Calculated properties

Q: What does RPBE give for Al1 Nd1 Ni1(101) in Pnma, no. 62?
A: The adsorption energy of N by RPBE is -1.05 eV.

Task: estimate the RPBE result for Ge1 Si3 Ti2 in C2, no. 5.
Answer: adsorption energy of N by RPBE -1.08 eV

Q: What does RPBE give for Bi3 La6 Ru1 Se2(101̄) in C2/m, no. 12?
A: The adsorption energy of N by RPBE is -1.26 eV.

Q: What does RPBE give for As4 Mo5(110) in I4/m, no. 87 (slab: large)?
A: The adsorption energy of N by RPBE is 0.41 eV, the adsorption energy of O by RPBE is -0.23 eV and the adsorption energy of N less that of O by RPBE is 0.64 eV.

Task: estimate the RPBE result for Ga2 Ta3(211) in P4/mbm, no. 127.
Answer: adsorption energy of N by RPBE -2.26 eV